Compound & Symmetry & Functional & Result \\
\hline
Al2Ga3Y & P-3m1, no. 164 & r²SCAN & unit cell volume (Z = 1) 110.8 Å³ \\
Pd3V2 & I4/mmm, no. 139 & BEEF-vdW & volume of the unit cell (10 atoms) 146.4 Å³; volume per atom 14.64 Å³ \\
Al3As3BiIn & Pm, no. 6 & PET-MAD-S 1.6 (machine-learned potential) & unit cell volume (Z = 1) 211.4 Å³; volume per atom 26.42 Å³ \\
Pb3Pt2Se2Te3 & R3m, no. 160 & r2SCAN+rVV10 & unit cell volume (hexagonal axes) 783.1 Å³; number of atoms in the cell 30 \\